DFT results

the Boltzmann equation for a metal (on r2SCAN's electron-phonon coupling, with PBEsol's spin-orbit correction) gives In₂SbTe (P4/mmm) (spin-orbit: if heavy) a resistivity due to electron-phonon scattering at room temperature of 22.42 μΩ·cm, a lowest principal value of ρe-ph at room temperature from r2SCAN with any correction for spin-orbit interaction of 21.57 μΩ·cm, a r2SCAN electrical resistivity anisotropy ratio (max/min, including any SOC correction) of 1.06, a r2SCAN electron mean free path at room temperature, including any spin-orbit correction of 8.5 nm, a r2SCAN Drude scattering time τ of electrons at room temperature, including any SOC correction of 6.5 fs and a ρ(300 K) for 8 nm × 8 nm wire (r2SCAN, SOC-corrected where applicable) of 30.1 μΩ·cm.
r2SCAN predicts that YMnFeGe2 (I-4m2) has a calculated Eg of 0.0 eV.
r2SCAN+SOC predicts that La₂Rh₃Zn (101̄0) (P6₃/mmc) (14.5 Å slab) has a workfunction of 2.8 eV.
r2SCAN gives Zr2BBi (P63/mmc) a DOS at EF with SOC of 0.51 per eV per atom.
LDA gives Pb2CdS2Se (Cm) an electron effective mass of 0.24 m0.
r2SCAN gives RbUSbO₆ (Imma) an electric field gradient (EFG) Vzz at rubidium nuclei of -1.62 ×10²¹ V/m², an asymmetry parameter of the electric field gradient at Rb of 0.23, a magnitude of e²qQ/h at the Rb site of 5.21 MHz, a highest pure quadrupole resonance frequency of rubidium of 2.63 MHz, an electric field gradient (EFG) Vzz at uranium nuclei of -16.6 ×10²¹ V/m² and an asymmetry parameter of the electric field gradient at U of 0.76.
r2SCAN+rVV10 predicts that C7H7ClN2 (P-1) has a valence-band hole effective mass at an angle of 3° to a of 0.86 m0, an effective hole mass along a direction 6 degrees from the crystallographic b axis of 6.8 m0 and a hole eff. mass (3° from ab-plane normal) of 7.4 m0.
r2SCAN with HSE06 band edges gives Cu_Zn in B3 zinc monoxide a number of singly occupied orbitals in the +1 charge state of 2 and a number of singly occupied orbitals in the 0 charge state of 1.
r2SCAN+rVV10 predicts that Hg₂CdTe₂S (Cmc2₁) (T = 300 K) has a 50% thermal conductivity accumulation frequency at 100 nm grain size of 40 cm-1 and a 90% thermal conductivity accumulation frequency at 100 nm grain size of 79 cm-1.
r2SCAN predicts that chalcopyrite ZnGeP2 (I-42d) has a magnetic moment per atom of 0.0 μ_B/atom.
r2SCAN+rVV10 predicts that HI2 (C2/m) has an electric field gradient (EFG) Vzz at hydrogen nuclei of 3.23 ×10²¹ V/m², an asymmetry parameter of the electric field gradient at H of 0.00, a magnitude of e²qQ/h at the H site of 0.223 MHz and a highest pure quadrupole resonance frequency of hydrogen of 0.167 MHz.
r2SCAN, with a whole hole gives Sc₂SBr₂ (R3̄m) a X-ray absorption cross section at the first maximum of the sulfur K edge in the full-core-hole approximation of 0.125 Mb, a S K-edge first-peak energy with a full core hole of 2472.85 eV, a first inflection point of the S K-edge with a full core hole of 2472.2 eV and an energy of the strongest S K-edge peak (full core hole) of 2478.9 eV.
r2SCAN predicts that LaRuGeF (P4/nmm) has a C_abs/V of a small sphere in water (400–700 nm) of 15 μm²/μm³ and a C_abs/V of a small sphere in water (700–1350 nm) of 6.3 μm²/μm³.
r2SCAN gives Si_Hf in monoclinic hafnium(IV) oxide (P2₁/c) (remark: some electrons of Si_Hf(-2) may be the host's own) a (2-/-) thermodynamic transition level above the valence band edge of 4.33 eV.
r2SCAN+rVV10 and r2SCAN gives Bi₂TeS₂ (R3m) (remark: signs depend on the cell's orientation) a piezoelectric coefficient e15 of -0.43 C/m2, a piezoelectric coefficient e22 of 0.39 C/m2, a piezoelectric coefficient e31 of -0.27 C/m2 and a piezoelectric coefficient e33 of -0.60 C/m2.
HSE06 predicts that In3Al4P3As4 (R3m) has a calculated minimum direct band gap of 1.672 eV.